Simulation summary

Crystal & Symmetry & System & Method & Result \\
\hline
LiRh2Al3 & P-3m1 & - & DFT (r2SCAN) & volume 13.3 Å³/atom \\
Cs5CuI4 & P4/m & - & r2SCAN+rVV10 & density 4.52 g/cm³; energy above competing phases 122 meV/atom; cohesive energy 2.70 eV/atom \\
Fe3Cr8S16 & P-4m2 & - & DFT (r2SCAN) & energy of formation -0.93 eV/atom \\
TiGe3 & I4/mmm & fixed TiGa3 cell & DFT (r2SCAN) & density of states within about 0.2 eV of the Fermi level 0.529 states/eV per atom; mean Fermi velocity 4.986 10⁵ m/s \\